rhombohedral NaGaIn2Br6 (R-3) was studied in PET-MAD-S 1.6 (machine-learned potential), where its bulk modulus B_0 equals 16 GPa. Within DFT-r2SCAN, trigonal Sc6RhAs2 (P31m) is found to have a unit-cell edge length a of 7.384 angstrom and a c of 3.839 angstrom. crystalline Ag3Nb on amorphous HfO2 with 4.5 O/nm² between them was studied in r2SCAN with HSE06 band edges (remark: a learned potential made the glass; doubtful), where its hole Schottky barrier equals 3.418 eV. Within DFT-r2SCAN, Ag2B2Se3S (C2) is found to have a refractive index for light polarized at θ = 87° from z and φ = 0° from x of 2.694, a n (E ∥ b) of 2.867 and a refractive index for light polarized at θ = 3° from z and φ = 180° from x of 2.877. Fe at an interstitial site in a-Hf16.67O66.67Si16.67 (mean across sites) was studied in DFT-r2SCAN (remark: the same calculation in HSE06 failed its lab check; a learned potential made the glass), where its ε(2+/3+) − E_v equals 0.35 eV, its ε(1+/2+) − E_v equals 2.88 eV and its ε(0/1+) − E_v equals 4.12 eV. C8H6CdClN3O3S (P21) was studied in DFT-r2SCAN, where its n (E ∥ b) equals 1.639, its refractive index for light polarized at θ = 49° from z and φ = 180° from x equals 1.645 and its refractive index for light polarized at θ = 41° from z and φ = 0° from x equals 1.849. Ba2CuAu3Ge4 (P-4m2) was studied in DFT-r2SCAN, where its bulk modulus B_0 equals 74 GPa. a hexagonal CrRu3(0001) slab (P6_3/mmc) (6.3 Å thick film) was studied in LDA+SOC, where its net spin moment equals 0.12 μ_B/atom. Within DFT-r2SCAN, ZnSbF6 (R-3) (remark: metallic, and in good metals electrons carry most of the heat) is found to have a bulk/shear modulus ratio of 0.69, a speed of longitudinal sound waves of 3.16 km s⁻¹, a shear wave velocity of 2.22 km s⁻¹, an average sound speed v_avg of 2.41 km s⁻¹, a characteristic Debye temperature Θ of 295 K and a minimal lattice thermal conductivity (k_min) of 0.71 W m⁻¹ K⁻¹. Within r2SCAN+rVV10 with HSE06 band edges, the Fm-3m CaF2(110)/Ia-3 AgSbF6(110) interface is found to have a ΔE_v (CaF2 relative to AgSbF6) of -1.73 eV and a ΔE_c (CaF2 relative to AgSbF6) of 4.43 eV. rhombohedral NaAc2PaSe6 (R3) was studied in r2SCAN+rVV10, where its atomic volume equals 31.5 A^3/atom. triclinic Ta3V5O20 (P1) was studied in r2SCAN+U, where its static dielectric constant κ equals 48.4. rhombohedral Li3Ag2SnBr8 (R3m) was studied in r2SCAN+rVV10, where its ΔH_f equals -1.02 eV per atom. EuAgAs (P63/mmc) was studied in DFT-r2SCAN, where its C_abs/V of a small sphere in water (400–700 nm) equals 8.6 μm²/μm³ and its C_abs/V of a small sphere in water (700–1350 nm) equals 3.5 μm²/μm³. Within r2SCAN+rVV10, trigonal Rb2SnSb2Se6 (P-3) is found to have a V_zz(Sb) of -24.6 ×10²¹ V/m², a Sb quadrupolar asymmetry parameter η_Q of 0.00, an abs(C_Q) for Sb of 323 MHz, a position of the highest-frequency peak in the antimony NQR spectrum of 96.8 MHz, a V_zz(Se) of -28.1 ×10²¹ V/m² and a Se quadrupolar asymmetry parameter η_Q of 0.84. a tetragonal GeS2(001) slab (I-42d) (top layer a half layer of Ge, then 2 S) was studied in DFT-r2SCAN, where its surface energy γ equals 0.55 J/m2. Within r2SCAN+rVV10, β-Cu2HgI4 (I-42m) is found to have an effective mass of electrons in the (001) plane of 0.24 m_0 and an electron effective mass m_e* along the c direction of 0.40 m_0. Within G0W0+BSE, cubic Cs2NaGaF6 (Fm-3m) is found to have an E_b^exc of the direct-exciton ground state of 1.741 eV, an excitation energy of the lowest-lying bright excitonic state of 8.244 eV and a n at 589 nm including e–h interaction of 1.545. Within r2SCAN+rVV10, a perovskite CaZrS3(101) slab (Pnma) is found to have a surface energy γ of 0.83 J/m2. Within r2SCAN+U shifted to the HSE06 gap, triclinic Sr2Co3O8 (P-1) is found to have a refractive index at 20° from [001] at a wavelength of 589 nm of 2.41, a RI at 589 nm (vibration direction 12° from a) of 2.72 and a refractive index for 589 nm light polarised at an angle of 21° to the b-axis of 2.83. Within DFT-r2SCAN, Fe2Ni5Ga (Fmmm) is found to have an unscreened free-carrier plasma energy ħω_p of 5.40 eV, a lowest of the three principal unscreened plasma energies of 4.94 eV, an energy of the lowest-lying plasmon of 12.31 eV, a plasmonic figure of merit −ε′/ε″ at 633 nm of 0.29, a solar-weighted absorptance of an optically thick sample of 34 % and a luminous transmittance of a 10 nm thick film of 19 %. Within DFT-r2SCAN, Na3Rh3TiS8 (R-3m) is found to have a V_zz(Na) of 0.38 ×10²¹ V/m², a Na quadrupolar asymmetry parameter η_Q of 0.62, an abs(C_Q) for Na of 0.943 MHz, a position of the highest-frequency peak in the sodium NQR spectrum of 0.501 MHz, a V_zz(Rh) of -3.54 ×10²¹ V/m² and a Rh quadrupolar asymmetry parameter η_Q of 0.02. Sc3SnC2 (P63/mmc) was studied in SevenNet-l3i5 (machine-learned potential), where its Hill-averaged shear modulus G_H equals 57.99 GPa, its modulus of elasticity (Hill average) equals 144.3 GPa, its elastic tensor component C11 equals 180.1 GPa, its elastic tensor component C12 equals 62.29 GPa, its elastic tensor component C13 equals 56.08 GPa and its elastic tensor component C33 equals 144.0 GPa. monoclinic Na2AcScTe4 (P2/m) was studied in r2SCAN shifted to the HSE06 gap with spin–orbit coupling, where its calculated absorption edge offset above E_g equals 0.59 eV, its direct optical absorption onset E_onset at 10 μm⁻¹ equals 2.37 eV, its α_direct at λ = 589 nm equals 0.80 per μm and its photovoltaic efficiency limit of a 0.5 μm film from direct optical transitions equals 17.2 %. an orthorhombic IrF4(001) slab (Fdd2) (top layer 2 F, then IrF2, from the bulk band edges) was studied in DFT-r2SCAN, where its surface ionisation energy equals 8.74 eV. Holes in Cs2TiF6 (Fm-3m) was studied in r2SCAN with spin–orbit coupling (remark: The holes are so heavy that they may hop rather than move in bands, which the calculation assumes), where its (PF/τ)_max (300 K) equals 2.5 ×10¹⁰ W/(m K² s), its (PF/τ)_max (600 K) equals 1.9 ×10¹⁰ W/(m K² s) and its (PF/τ)_max (900 K) equals 2.0 ×10¹⁰ W/(m K² s). orthorhombic SrPdSn (Pnma) was studied in DFT-r2SCAN, where its hyperbolic bandwidth equals 0.00 eV and its average interband contribution to Im(ε) in the 800–2500 nm range equals 33. a monoclinic BiAsTe3(100) slab (P2_1/m) (top layer Te, then AsTe, from the bulk band edges) was studied in r2SCAN+rVV10, where its surface ionisation energy equals 5.19 eV. Within MACE-MPA-0 (machine-learned potential), rhombohedral BaLa2Ru (R3m) is found to have a lowest optical phonon frequency at Γ (imaginary shown as negative) of 26.41 1/cm. rhombohedral YInSe2 (R-3m) was studied in G0W0 from r2SCAN (with r2SCAN's spin-orbit coupling added), where its calculated minimum direct band gap (G0W0+SOC) equals 2.52 eV and its calculated E_g,dir − E_g (G0W0+SOC) equals 0.90 eV. Within DFT-r2SCAN, AgSn (P21/m) is found to have an unscreened free-carrier plasma energy ħω_p of 7.79 eV, a lowest of the three principal unscreened plasma energies of 7.03 eV, an energy of the lowest-lying plasmon of 11.05 eV, a plasmonic figure of merit −ε′/ε″ at 633 nm of 0.87, a solar-weighted absorptance of an optically thick sample of 23 % and a luminous transmittance of a 10 nm thick film of 20 %. Within DFT-r2SCAN, monoclinic BaPt2SnSb (P2_1/m) is found to have a C_abs/V of a small sphere in water (400–700 nm) of 26 μm²/μm³ and a C_abs/V of a small sphere in water (700–1350 nm) of 6.5 μm²/μm³.